Simulation summary

With PBEsol, we obtain for Cd2SSe (space group #24) a unit cell volume of 846.5 Å³ and a number of atoms in the cell of 32. Calculations on Sr9Cd4Bi9 (space group #55) with optB88-vdW yield a unit cell volume (Z = 2) of 1590 Å³. Calculations on Na4In4As3P (space group #1) with SevenNet-l3i5 (machine-learned potential) yield a unit cell volume of 332.4 Å³ and a number of formula units Z of 1. With PBEsol, we obtain for PtCu (space group #51) a unit cell volume (Z = 2) of 52.97 Å³. Calculations on CoNi3Cu2In2 (space group Fmmm) with PBEsol yield a unit cell volume of 408.0 Å³ and a number of atoms in the cell of 32. With r2SCAN, we obtain for LiRuO3 (space group R-3m) a unit cell volume (hexagonal axes, Z = 6) of 361.3 Å³. Calculations on Pt2AgCu3 (space group #6) with EAM (force field) yield a unit cell volume (Z = 1) of 81.14 Å³ and a volume per atom of 13.52 Å³. With PBE+D3(BJ), we obtain for Bi4SeTe5 (space group #6) a unit cell volume of 325.8 Å³ and a number of formula units Z of 1. Calculations on BeZn4S4Te (space group #160) with PET-OMAD-S (machine-learned potential) yield a unit cell volume (hexagonal axes, 30 atoms) of 594.2 Å³. Calculations on Hf2AlB6 (space group #191) with r2SCAN yield a unit cell volume (Z = 1) of 84.88 Å³. Calculations on Cs6PtSeI2 (space group #11) with r2SCAN+rVV10 yield a unit cell volume (Z = 2) of 936.4 Å³. Calculations on PuB6 (space group #221) with r2SCAN yield a unit cell volume of 69.58 Å³ and a number of formula units Z of 1.